Calculated properties

Calculations on FeNi2Cu (P4/mmm) with r²SCAN+rVV10 yield a conventional cell volume of 43.74 Å³ and a number of atoms in the cell of 4.
Calculations on ThIrSi (P63/mmc) with r²SCAN yield a conventional cell volume (Z = 2) of 125.0 Å³.
Calculations on trigonal Mg4Sb2O9 (P-3c1) with HSE06 yield a conventional cell volume of 325.5 Å³ and a number of atoms in the cell of 30.
Calculations on rhombohedral W2Si3C5 (R3m) with OFR2 yield a conventional cell volume (hexagonal axes) of 340.3 Å³ and a number of formula units Z of 3.